Simulation summary

compound, space group, theory, largest single-site spin moment (m_max) [Bohr magnetons]
Ba4TiRu3O12, R-3m, r2SCAN, 1.138